Formula; Space group; lab value; Theory; K_0 [GPa]
Mg3Au4Ga intermetallic; P4/mmm; -; r²SCAN; 97
Ca2MgSbAs; Cmc21; -; r²SCAN+rVV10; 44
Mn2BeSi3 (manganese beryllium silicide); P4mm; -; r²SCAN; 218
Sn4AsSe3; I4/mmm; -; r²SCAN+rVV10; 60
Y166; P6/mmm; -; r²SCAN; 58
KCaMoReO8; P2/c; -; r²SCAN; 49
CuNi2TeO6; P1; -; r²SCAN+U; 170
defect chalcopyrite cadmium indium telluride; -; -; r²SCAN+rVV10; 29
UFeSi (uranium iron silicide); Pnma; -; r²SCAN; 88
Mg3HgTe4; P-43m; -; r²SCAN+rVV10; 40
beta-Nb2C; P-31m; -; r²SCAN; 250
Cu4FeGa3Rh2O11; P3m1; -; r²SCAN+U; 181
body-centered cubic rubidium; -; bulk modulus = 2.5 GPa (bcc); r²SCAN; 3
La3Ga2Al9 intermetallic; Immm; -; r²SCAN; 71
Cd2YBiO6 (cadmium yttrium bismuth oxide); R3; -; PET-OMat-S (machine-learned potential); 126
B5CN4; Pmma; -; GGA-PBEsol; 367
Co2LiSi (cobalt lithium silicide); Fm-3m; -; HSE; 198
Sr2IrPdGa4; Amm2; -; r²SCAN; 61
Fe5B2P; I4/mcm; -; r²SCAN; 205
LaMgNi2Ge2; P-3m1; -; r²SCAN; 102
BaCo2(PO4)2; R-3; -; r²SCAN+U; 79
LiMgMoN3 (lithium magnesium molybdenum nitride); Cc; -; r²SCAN; 88
CaSF; I4/mmm; -; r²SCAN; 66
La2Al3O6N; P-42_1m; -; r²SCAN; 136